First-principles data

Crystal, Space group, Theory, Result
tetragonal Pd5SnY, No. 123, r2SCAN, mean Bader basin volume V_Bader of Y 13.2 Å3; mean Bader basin volume V_Bader of Pd 19.1 Å3; mean Bader basin volume V_Bader of Sn 17.0 Å3
monoclinic Ge2RhZr2, No. 12, r2SCAN, mean Bader basin volume V_Bader of Zr 15.3 Å3; mean Bader basin volume V_Bader of Rh 19.3 Å3; mean Bader basin volume V_Bader of Ge 19.4 Å3
orthorhombic AlTi4Zn3, No. 47, r2SCAN, mean Bader basin volume V_Bader of Ti 12.4 Å3; mean Bader basin volume V_Bader of Zn 18.9 Å3; mean Bader basin volume V_Bader of Al 18.2 Å3
trigonal O6PbPdU, No. 163, r2SCAN, mean Bader basin volume V_Bader of Pb 21.9 Å3; mean Bader basin volume V_Bader of Pd 11.2 Å3; mean Bader basin volume V_Bader of U 14.5 Å3; mean Bader basin volume V_Bader of O 14.7 Å3
trigonal AgCeCl6Cs, No. 163, r2SCAN+rVV10, mean Bader basin volume V_Bader of Cs 38.5 Å3; mean Bader basin volume V_Bader of Ag 18.8 Å3; mean Bader basin volume V_Bader of Ce 17.6 Å3; mean Bader basin volume V_Bader of Cl 33.4 Å3
Ca3Au, Cmcm, r2SCAN, mean Bader basin volume V_Bader of Ca 23.8 Å3; mean Bader basin volume V_Bader of Au 60.7 Å3
monoclinic O2Pb, No. 11, r2SCAN+rVV10, mean Bader basin volume V_Bader of Pb 22.7 Å3; mean Bader basin volume V_Bader of O 14.0 Å3
trigonal Cl6Cs2NaRu, No. 164, r2SCAN+rVV10, mean Bader basin volume V_Bader of Cs 37.4 Å3; mean Bader basin volume V_Bader of Na 8.2 Å3; mean Bader basin volume V_Bader of Ru 13.5 Å3; mean Bader basin volume V_Bader of Cl 30.2 Å3